Q: What does optB86b-vdW give for tetradymite-type Bi2Te2Se?
A: The unit cell volume (hexagonal axes, 15 atoms) is 491.8 Å³ and the volume per atom is 32.79 Å³.

Task: estimate the r²SCAN result for GaAu3Pd4 [I4/mmm].
Answer: unit cell volume (16 atoms) 252.8 Å³

Task: estimate the optPBE-vdW result for InSc [P4/mmm].
Answer: unit cell volume 45.34 Å³, number of formula units Z 1 and volume per atom 22.67 Å³

Q: What does r²SCAN give for V6Mn5Ir [Immm]?
A: The unit cell volume (24 atoms) is 325.2 Å³.

Task: estimate the r²SCAN+rVV10 result for Ga3Ba12O4 [Im-3].
Answer: unit cell volume 1269 Å³ and number of formula units Z 2

Task: estimate the GGA-PBE result for Mn4YLaSi4 [P4/mmm].
Answer: unit cell volume (Z = 1) 163.7 Å³

Q: What does GGA-PBE give for Ni4Ge8Si [I4_1/a]?
A: The unit cell volume (Z = 4) is 865.3 Å³.

Q: What does r²SCAN+rVV10 give for CaK2F4 [Fd-3m]?
A: The unit cell volume is 1085 Å³ and the number of formula units Z is 8.

Q: What does GGA-PBEsol give for Ga2InAs3 [P3m1]?
A: The unit cell volume is 147.4 Å³, the number of formula units Z is 1 and the volume per atom is 24.56 Å³.

Q: What does r²SCAN give for Zr9Ta2C10O2 [P-3m1]?
A: The unit cell volume (Z = 1) is 287.5 Å³.

Task: estimate the PET-OMAD-S (machine-learned potential) result for KMgPO4 [P21/c].
Answer: unit cell volume 829.4 Å³ and number of formula units Z 8

Task: estimate the r²SCAN result for Ni3Nb [P6_3/mmc].
Answer: unit cell volume 96.25 Å³, number of formula units Z 2 and volume per atom 12.03 Å³

Q: What does SevenNet-l3i5 (machine-learned potential) give for AgNbO3 [Pm-3m]?
A: The unit cell volume (Z = 1) is 65.03 Å³ and the volume per atom is 13.01 Å³.

Q: What does r²SCAN give for BaSnF6 [R-3]?
A: The unit cell volume (hexagonal axes, 24 atoms) is 350.6 Å³.

Task: estimate the AM05 result for AlRbPH [P6_3mc].
Answer: unit cell volume (Z = 2) 174.2 Å³

Q: What does r²SCAN+U give for ScMnMgO4 [Cm]?
A: The unit cell volume (126 atoms) is 1423 Å³ and the volume per atom is 11.29 Å³.

Q: What does r²SCAN give for La3CuBeS6 [P63]?
A: The unit cell volume is 551.8 Å³, the number of atoms in the cell is 22 and the volume per atom is 25.08 Å³.

Task: estimate the vdW-DF-cx result for zinc-blende ZnS.
Answer: unit cell volume (Z = 4) 155.2 Å³

Task: estimate the r²SCAN+rVV10 result for Cu2Y3 [P4/mbm].
Answer: unit cell volume 232.7 Å³, number of formula units Z 2 and volume per atom 23.27 Å³

Q: What does r²SCAN+rVV10 give for Ba3AsBr2 [Immm]?
A: The unit cell volume (Z = 2) is 436.9 Å³ and the volume per atom is 36.41 Å³.

Task: estimate the r²SCAN result for GaNi16Si31 [R3m].
Answer: unit cell volume (hexagonal axes) 1894 Å³, number of atoms in the cell 144 and volume per atom 13.15 Å³

Task: estimate the r²SCAN result for ZnRbAsO4 [P2_1].
Answer: unit cell volume (Z = 4) 459.2 Å³

Q: What does vdW-DF3-opt1 give for Ba2Sr2AsSbBr2 [P2/m]?
A: The unit cell volume (8 atoms) is 293.3 Å³.

Q: What does vdW-DF-cx give for Zn2CaP2 [P-3m1]?
A: The unit cell volume (Z = 1) is 93.15 Å³.